DFT results

r2SCAN run on LiAgIn2 (space group Fm-3m, No. 225) finished: electronic DOS in a window of about ±0.2 eV centered on the Fermi energy = 0.282 states/eV per atom, mean carrier speed at the Fermi energy = 13.11 10⁵ m/s, unscreened plasma energy averaged over polarisation directions = 7.852 eV, (ρλ)_avg over directions = 10.49 10⁻¹⁶ Ω m²
HSE06 run on Zr2TaRh (space group P4/mmm, No. 123) finished: electronic DOS in a window of about ±0.2 eV centered on the Fermi energy = 0.581 states/eV per atom, mean carrier speed at the Fermi energy = 4.902 10⁵ m/s, Hill shear modulus = 63.41 GPa, Hill Young's modulus EH = 168.1 GPa, elastic tensor component C11 = 233.9 GPa, elastic tensor component C12 = 142.6 GPa
r2SCAN run on LuWO4 (space group Cmmm) (remark: doubtful: a missing or small moment may come from starting with too little spin, or none) finished: electronic DOS in a window of about ±0.2 eV centered on the Fermi energy = 0.430 states/eV per atom
HSE06 run on Hf2V3Pt (space group R-3m, No. 166), -1.5% uniaxial deformation along [0001] finished: electronic DOS in a window of about ±0.2 eV centered on the Fermi energy = 0.654 states/eV per atom, energy relative to the unstrained structure = 3.055 meV per atom, uniaxial stress (+ tensile, − compressive) = -3.830 GPa